Calculated properties

Formula  Symmetry  Case  Theory  Remark  Result
ZnCuHf₂O₆  R3  -  PBEsol+DMFT  -  largest persistent d-electron local moment in the paramagnet 0.930 Bohr magnetons; largest equal-time local magnetic moment of any d shell 0.971 Bohr magnetons
CrNiRuGa  F4̄3m  -  DFT-r2SCAN  -  Cr 3d PDOS per atom integrated over occupied states 5.0; mean energy of the filled chromium 3d states measured from the Fermi level -2.22 eV; Ni 3d PDOS per atom integrated over occupied states 8.8; mean energy of the filled nickel 3d states measured from the Fermi level -2.48 eV; Ru 4d PDOS per atom integrated over occupied states 7.5; mean energy of the filled ruthenium 4d states measured from the Fermi level -2.83 eV
Ag₂PdO₂  Immm  (010) biaxial strain, ε = -1%  DFT-PBEsol  without LO-TO splitting  highest optical phonon frequency at Γ 483 cm-1
CaSn(H₂PO₂)₆  R3̄  -  r²SCAN+rVV10  -  F_vib(50 K) 149 meV per atom; F_vib(100 K) 148 meV per atom; F_vib(200 K) 139 meV per atom; F_vib(298 K) 125 meV per atom; F_vib(600 K) 59 meV per atom; F_vib(1000 K) -73 meV per atom
A15 Zr₃Au  -  -  vdW-DF3-opt2  -  formation energy -0.38 eV/atom
cinnabar-type CdTe  P3121  -  PET-MAD-S 1.6+D3(BJ) (machine-learned potential)  -  lowest optical-branch frequency at the BZ center (negative for an imaginary mode) 23.57 cm-1
Ca2Al2O5  Ima2  Cr on Al's site, site 4a at 0 0 0.49, in the growth that favours it most  r²SCAN with HSE06 band edges  further charges may be stable  formation energy (charge +2, Fermi level at VBM) -1.70 eV; formation energy (charge +1, Fermi level at VBM) -1.40 eV; formation energy (charge -1, Fermi level at VBM) 4.58 eV
tin hexaselenohypodiphosphate  P2₁/c  -  HSE06 + spin-orbit coupling  -  Seebeck coefficient S of the undoped material at 900 K -480 uV/K
BGGSe  P1  -  r²SCAN and r²SCAN+rVV10  signs depend on the cell's orientation  electronic contribution to the Pockels coefficient r11 -3.32 pm/V; electronic contribution to the Pockels coefficient r22 -2.24 pm/V; electronic contribution to the Pockels coefficient r12 -2.02 pm/V; electronic contribution to the Pockels coefficient r61 -1.98 pm/V; electronic contribution to the Pockels coefficient r43 2.14 pm/V; electronic contribution to the Pockels coefficient r33 -0.96 pm/V
Ba3Fe2O6  I4/mmm  -  r²SCAN+U and HSE06  -  centre of the most intense infrared absorption band 255 cm-1; band strength A of the most intense IR absorption 3766 km/mol; ΣI_IR 9035 km/mol; highest infrared-active longitudinal optical mode frequency 638 cm-1
Nb₅Se₂Te₂  I4/m  random substitutional alloy  DFT-r2SCAN  -  formation energy -0.60 eV/atom
Rb₃PbSn₂Cl₉  P3̄m1  -  DFT-HSE06  -  theoretical minimum direct band gap 1.67 eV; theoretical Eg^SOC 0.95 eV; theoretical lowest direct energy gap with spin–orbit effects 0.95 eV
NdP3O9·3H2O  P-6  -  DFT-r2SCAN  signs depend on the cell's orientation  ionic contribution to the Pockels coefficient r22 0.62 pm/V; ionic contribution to the Pockels coefficient r11 0.35 pm/V
KCuAgBiCl₆  R3  -  DFT-PBEsol  -  formation energy -1.00 eV/atom
TaVPt₂Se₈  P1̄  -  rVV10  -  density of states N(E) averaged over approximately EF ± 0.4 eV 0.498 states/eV per atom; spin polarisation near the Fermi level 38.48 %; maximum spin magnetic moment on a single atom 1.556 Bohr magnetons
PbIn₂PaCl₈  P2/m  -  r²SCAN+rVV10  -  in-plane electron mass 49 mₑ; density-of-states mass of conduction electrons 10 mₑ; 300 K effective density of conduction-band states NC 8e+20 cm^-3; energy of the next same-spin conduction band above the lowest conduction band 0.00 eV; spin splitting between the conduction band edges 0.31 eV; valence band DOS mass 16 mₑ
TiMnGa₂  P4/mmm  -  r²SCAN + spin-orbit coupling  -  mL(Ti) with spins along the c direction -0.002 Bohr magnetons; orbital magnetic moment of titanium with spins along the a axis -0.005 Bohr magnetons
ZrTi₂Ni₄As₄  Pm  -  HSE06 + spin-orbit coupling  -  relaxation-time-normalized conductivity at 300 K (undoped, third-highest principal value) 12 ×10¹⁸ per Ω m s; relaxation-time-normalized conductivity at 600 K (undoped, third-highest principal value) 14 ×10¹⁸ per Ω m s; relaxation-time-normalized conductivity at 900 K (undoped, third-highest principal value) 16 ×10¹⁸ per Ω m s
Sc₄NiZn  F4̄3m  -  DFT-r2SCAN  -  spontaneous magnetization 0.099 T; spin polarisation P(EF) 12 %
kermesite (antimony oxysulfide)  P1̄  -  HSE06 + spin-orbit coupling  -  intrinsic σ/τ at 900 K 8.6e-05 ×10¹⁸ per Ω m s
NaSrLaBr₆  P3  -  DFT-r2SCAN  -  formation energy -2.35 eV/atom
Cu2Al2Se3S  C2  Cu vacancy  DFT-HSE06  -  acceptor ionization energy (0/1-) 0.12 eV; charge-state transition level (0/1-) under the CBM 2.34 eV
Tl2SrNpSe4  P2/m  -  r²SCAN+rVV10  -  mean Tl Bader volume 31.8 Å³; mean Sr Bader volume 19.1 Å³; mean Np Bader volume 20.9 Å³; mean Se Bader volume 35.0 Å³
Ca₃Mn₂CoRu₃P₆  F222  -  PET-OMat-S (machine-learned potential)  -  polycrystalline shear wave velocity 3.562 km s⁻¹; θD from the mean sound velocity 467.3 K
Hf7TiO16  P1  electrons  r²SCAN + spin-orbit coupling  The electrons are so heavy that they may hop rather than move in bands, which the calculation assumes  peak τ-scaled power factor σS²/τ at 300 K 4.0 ×10¹⁰ W/(m K² s); peak τ-scaled power factor σS²/τ at 600 K 3.8 ×10¹⁰ W/(m K² s); peak τ-scaled power factor σS²/τ at 900 K 3.1 ×10¹⁰ W/(m K² s)
MgSn5O6  P4mm  +2% biaxial strain in the (001) plane  MACE-MPA-0+D3(BJ) (machine-learned potential)  -  average volume per atom 18.0 Å3/atom
Cu₂Ag₅  C2/m  lattice fixed to that of Pt₂Ag₅  DFT-r2SCAN  -  mean nearest-neighbour distance 2.765 angstrom; average nearest-neighbor distance at the 12-coordinate Cu site 2.839 angstrom
NiCoTe4  C2/m  -  r²SCAN+rVV10  -  incompressibility 51 GPa
Ti₄Nb₄Zn  I4/mmm  -  vdW-DF3-opt2  -  density of states N(E) averaged over approximately EF ± 0.4 eV 1.288 states/eV per atom
calcium disulphide  Cmcm  -  TM  -  average volume per atom 24.0 Å3/atom
TiCuSn  P6₃mc  -  DFT-r2SCAN  the magnetic order is undecided  largest local moment 0.41 Bohr magnetons; spontaneous magnetization 0.00 T; Fermi-level spin polarization magnitude 0.00 %; min(E_non-FM) − EFM -2 meV per magnetic atom
C₄H₁₂N₁₄O₂  P2₁/c  -  r²SCAN+rVV10  -  stiffness matrix element C11 22.2 GPa; stiffness matrix element C12 11.5 GPa; stiffness matrix element C13 10.0 GPa; stiffness matrix element C22 40.2 GPa; stiffness matrix element C23 25.0 GPa; stiffness matrix element C33 43.7 GPa